Computed values

At the GGA-PBEsol level, Si2Ge (Pm) shows a cell volume V (12 atoms) of 237.1 Å³.
According to r²SCAN, orthorhombic Cl<sub>4</sub>Li<sub>2</sub>Mg (Imma) has a cell volume V (Z = 4) of 564.8 Å³ and a volume per atom of 20.17 Å³.